Simulation summary

WCo (Pmma, orthorhombic), +1.5% biaxial strain in the (001) plane | r2SCAN | largest W–ligand distance in the first coordination shell: 2.748 Å | strain along the (001) plane normal: -1.101 %